r2SCAN+rVV10, harmonic, at constant volume gives Al(OH)F2·H2O (space group Cmc21) a harmonic heat capacity CV at 298 K (r2SCAN) of 101.6 J/(mol K).
PBEsol, harmonic predicts that the strontium gold silicide SrAu2Si2 (space group I4/mmm, no. 139) (element: Au) has a top-to-bottom frequency ratio of the lowest-lying gap in the PBEsol phonon spectrum (1 when there is no gap) of 1.66, a PBEsol zero-point energy of 28.3 meV per atom, a phonon entropy at 298 K calculated with the PBEsol functional of 192.5 J/(mol K), a phonon band centre of the Au sublattice (DFT-PBEsol) of 83 cm-1, a PBEsol ⟨F⟩ of Au of 112 N/m and a one-dimensional root mean square displacement of gold atoms at 0 K (PBEsol) of 0.0364 Å.
PET-OMAD-S (machine-learned potential) gives the yttrium lead carbide Y3PbC (space group Pm-3m, no. 221) a lowest zone-center optical phonon frequency (negative if imaginary) of 87.74 cm-1, a mean linear expansion coefficient α at 300 K of 11.27 10⁻⁶/K, a Grüneisen parameter at 300 K of 1.611, a Cp at 300 K of 116.05 J/(mol K) and an absolute entropy at 298.15 K of 173.95 J/(mol K).
PET-OMAD-S (machine-learned potential) predicts that wurtzite boron monophosphide (BP) (space group P63mc, no. 186) (P = 16 GPa) has an absolute entropy at 298.15 K of 20.30 J/(mol K). Experimentally, BP (F-43m) at ambient pressure has a standard entropy of 27 J/(mol K).
GGA-PBEsol gives the tin lead telluride SnPb3Te4 (space group Pm-3m, no. 221) a mean linear expansion coefficient α at 300 K of 21.48 10⁻⁶/K, a Grüneisen parameter at 300 K of 2.408, a Cp at 300 K of 206.56 J/(mol K) and an absolute entropy at 298.15 K of 430.08 J/(mol K).
PBEsol, harmonic, at constant volume gives BaCo2Al9 (space group P6/mmm) (element: Al) a constant-volume heat capacity at 298 K (PBEsol, harmonic approximation) of 264 J/(mol K).
a learned potential, harmonic, at constant volume, on a structure that the potential relaxed and DFT didn't predicts that the bismuth rhenium oxide Bi4Re2O13 (space group P-1, no. 2) has a harmonic heat capacity at 298 K by a learned potential of 369 J/(mol K).
PBEsol, quasi-harmonic to first order, at constant pressure, with the electrons' part, if any predicts that TbRhIn (space group P-62m) has an isobaric heat capacity Cp at 300 K (PBEsol) of 75.6 J/(mol K).
GGA-PBEsol gives GaAlP2 (space group P-4m2) a lowest zone-center optical phonon frequency (negative if imaginary) of 116.9 cm-1, a mean linear expansion coefficient α at 300 K of 3.761 10⁻⁶/K, a Grüneisen parameter at 300 K of 0.557, a Cp at 300 K of 85.08 J/(mol K) and an absolute entropy at 298.15 K of 95.52 J/(mol K).
a learned potential, harmonic, at constant volume, on a structure that the potential relaxed and DFT didn't gives B4O5S (space group P1, no. 1) a harmonic heat capacity at 298 K by a learned potential of 131 J/(mol K).
GGA-PBEsol gives Na (space group Im-3m) (remark: doubtful) a mean linear expansion coefficient α at 300 K of 54.84 10⁻⁶/K, a Grüneisen parameter at 300 K of 1.139, a Cp at 300 K of 26.25 J/(mol K) and an absolute entropy at 298.15 K of 48.72 J/(mol K). In experiments on it, the linear thermal expansion coefficient is 71 10⁻⁶/K (bcc, 293 to 373 K), the Grüneisen parameter is 1.2 (bcc), the heat capacity is 28.19 J/(mol K) (298 K) and the standard entropy is 51.2 J/(mol K) (298 K).
PBEsol+DMFT at 600 K predicts that A-site-ordered perovskite CaCu3V4O12 has a percentage of magnetic-ion-derived states at the poorer edge of the DMFT gap Eg, reported as 0 if Eg is zero or set by a wide band of 0.0 % and an electronic heat capacity coefficient by DMFT of 118 mJ/(mol K²).
PBEsol, harmonic gives BaHCl (space group P4/nmm) a top-to-bottom frequency ratio of the lowest-lying gap in the PBEsol phonon spectrum (1 when there is no gap) of 3.91, a PBEsol zero-point energy of 63.2 meV per atom and a phonon entropy at 298 K calculated with the PBEsol functional of 87.9 J/(mol K).
PBEsol, quasi-harmonic to first order, at constant pressure gives the zinc aluminum antimonide ZnAl3Sb4 (space group P-43m, no. 215) an isobaric heat capacity Cp at 300 K (PBEsol) of 188.8 J/(mol K).
PBEsol, quasi-harmonic to first order, at constant pressure predicts that the Ag-Zn compound AgZn (space group Pnma, no. 62) has an isobaric heat capacity Cp at 300 K (PBEsol) of 51.2 J/(mol K).
GGA-PBEsol predicts that tantalum metal (Ta) (space group Im-3m, no. 229) (P = 4 GPa) has a mean linear expansion coefficient α at 300 K of 6.252 10⁻⁶/K, a Grüneisen parameter at 300 K of 1.747, a Cp at 300 K of 25.34 J/(mol K) and an absolute entropy at 298.15 K of 40.36 J/(mol K). In experiments on Ta (Im-3m) at ambient pressure, the Grüneisen parameter is 1.75 (from cV/beta extrapolated to 0 K), the heat capacity is 25.17 J/(mol K) (298 K) and the standard entropy is 41.5 J/(mol K) (298 K). In experiments on Ta (body-centered cubic, Im-3m) at ambient pressure, the linear thermal expansion coefficient is 6.5 10⁻⁶/K.
GGA-PBEsol gives inverse perovskite La3InN a mean linear expansion coefficient α at 300 K of 8.307 10⁻⁶/K, a Grüneisen parameter at 300 K of 1.162, a Cp at 300 K of 121.80 J/(mol K) and an absolute entropy at 298.15 K of 207.40 J/(mol K).
PBEsol, harmonic, at constant volume predicts that the europium tantalum nitride EuTaN2 (space group R-3m, no. 166) has a constant-volume heat capacity at 298 K (PBEsol, harmonic approximation) of 80.4 J/(mol K).
a learned potential, quasi-harmonic to first order, at constant pressure, on a structure that the potential relaxed and DFT didn't gives Ir5Cu2SiB2 (space group P4/mbm, no. 127) a molar heat capacity Cp at 300 K using a machine-learning force field of 222 J/(mol K).
GGA-PBEsol gives fluorite-type SrCl2 (space group Fm-3m) (at 1.5 GPa) a lowest zone-center optical phonon frequency (negative if imaginary) of 155.2 cm-1, a mean linear expansion coefficient α at 300 K of 18.69 10⁻⁶/K, a Grüneisen parameter at 300 K of 1.695, a Cp at 300 K of 73.65 J/(mol K) and an absolute entropy at 298.15 K of 109.53 J/(mol K). Experiment gives SrCl2 (Fm-3m) at ambient pressure a linear thermal expansion coefficient of 20.8 10⁻⁶/K (273 K, constant term of fitted polynomial, slightly extrapolated to 0 °C, X-ray diffraction) and a standard entropy of 114.9 J/(mol K) (298 K). Experiment gives SrCl2 (α, Fm-3m) at ambient pressure a heat capacity of 18.07 cal/(mol K) (298 K).
GGA-PBEsol gives hexagonal close-packed zirconium (Zr) (P = 4.5 GPa) a lowest zone-center optical phonon frequency (negative if imaginary) of 60.39 cm-1, a mean linear expansion coefficient α at 300 K of 3.664 10⁻⁶/K, a Grüneisen parameter at 300 K of 0.643, a Cp at 300 K of 24.85 J/(mol K) and an absolute entropy at 298.15 K of 40.12 J/(mol K). In the lab, Zr (P63/mmc) at ambient pressure shows a standard entropy of 39 J/(mol K) (298 K). In the lab, Zr (hcp, P63/mmc) at ambient pressure shows a linear thermal expansion coefficient of 5.78 10⁻⁶/K and a Grüneisen parameter of 0.9 (293 K). In the lab, Zr (hexagonal, P63/mmc) at ambient pressure shows a heat capacity of 25.2 J/(mol K) (298 K).
PBEsol, quasi-harmonic to first order, at constant pressure, with the electrons' part, if any gives the Y-Cd-Tl-Pb compound YCdTlPb (space group Pmmm, no. 47) an isobaric heat capacity Cp at 300 K (PBEsol) of 103.2 J/(mol K).
GGA-PBEsol predicts that the Zr-Hg compound ZrHg3 (space group Pm-3m, no. 221) has a lowest zone-center optical phonon frequency (negative if imaginary) of 60.72 cm-1, a mean linear expansion coefficient α at 300 K of 15.96 10⁻⁶/K, a Grüneisen parameter at 300 K of 2.465, a Cp at 300 K of 103.80 J/(mol K) and an absolute entropy at 298.15 K of 199.56 J/(mol K).
PBEsol, quasi-harmonic to first order, at constant pressure gives ZrTcSi (space group P-62m) an isobaric heat capacity Cp at 300 K (PBEsol) of 67.2 J/(mol K).